When interstitial copper (Cu_i) diffusion in SiGe (ordered zinc-blende, 1+ charge state) is calculated with RPA+ on r2SCAN's orbitals (remark: The lowest form's or the saddle's largest moves, in the smaller cell and then in HSE06, add up to over 0.8 Å, so HSE06's value is less sure), the activation energy for 3D migration is 0.12 eV.
When interstitial chromium (Cr_i) diffusion in boron nitride (BN) (zinc-blende, 2+ charge state, unpaired electrons: 2) is calculated with r2SCAN (remark: this method missed its lab check), the activation energy for 3D migration is 2.30 eV.